r2SCAN run on Er3Cu4Si4 (Immm) finished: median phonon energy weighted by contribution to the resistivity at 77 K = 13 meV